Calculations on Y2InGaSe6 (P-3m1) with PET-MAD-S 1.6 (machine-learned potential) yield a cell volume V of 289.0 Å³ and a number of atoms in the cell of 10. Calculations on K2CuFeF6 (Fm-3m) with DFT-r2SCAN yield a cell volume V (Z = 4) of 548.4 Å³. With MACE-MPA-0 (machine-learned potential), we obtain for AlInN₂ (R3m) a cell volume V (hexagonal axes) of 157.0 Å³ and a number of formula units Z of 3. Calculations on Ti₅Ga₂Ge (I4/mcm) with DFT-r2SCAN yield a cell volume V of 524.8 Å³ and a number of formula units Z of 4. With DFT-r2SCAN, we obtain for CsAc(SeO4)2 (P-3) a cell volume V of 254.0 Å³, a number of formula units Z of 1 and a volume per atom of 21.17 Å³. Calculations on YMgRhAg (F-43m) with DFT-r2SCAN yield a cell volume V of 308.0 Å³ and a number of formula units Z of 4. Calculations on Mo₄SiGe (I422) with DFT-r2SCAN yield a cell volume V of 178.2 Å³, a number of formula units Z of 2 and a volume per atom of 14.85 Å³. Calculations on AlSb₂BiTe₅ (P3m1) with DFT (LDA) yield a cell volume V (Z = 1) of 269.3 Å³ and a volume per atom of 29.92 Å³. Calculations on V₃CN₂ (C2/m) with GFN1-xTB (tight binding) yield a cell volume V (Z = 4) of 202.4 Å³ and a volume per atom of 8.433 Å³. With EAM (force field), we obtain for awaruite (Ni₃Fe) a cell volume V of 44.40 Å³ and a number of formula units Z of 1. With DFT-PBEsol, we obtain for CaCu5-type LaCu₅ a cell volume V (Z = 1) of 91.20 Å³. With DFT (LDA), we obtain for Ba2AuCuAs2 (Amm2) a cell volume V (Z = 2) of 297.9 Å³.